r2SCAN+rVV10 run on tetragonal Ag1 Au1 Ga2 Te4 in #82 finished: electrons per atom (filled shells, Ag 4d) = 9.9, band centre from the valence band top (filled shells, Ag 4d) = -4.25 eV, electrons per atom (filled shells, Au 5d) = 9.8, band centre from the valence band top (filled shells, Au 5d) = -3.91 eV, electrons per atom (filled shells, Ga 4s) = 1.2, band centre from the valence band top (filled shells, Ga 4s) = -7.48 eV